Simulation summary

Calculations on WCoNi6 in Fmmm, #69 with HSE yield a net magnetic moment μ of 0.60 Bohr magnetons per atom.

With r²SCAN, we obtain for Co4GeB in Pnma (remark: the magnetic order is undecided) a net magnetic moment μ of 0.00 Bohr magnetons per atom.

With r2SCAN+U, we obtain for RbNiCr2O8 in P-3, #147 a net magnetic moment μ of 0.08 Bohr magnetons per atom.

With r²SCAN, we obtain for Na3CrPu3S8 in R-3m a net magnetic moment μ of 1.13 Bohr magnetons per atom.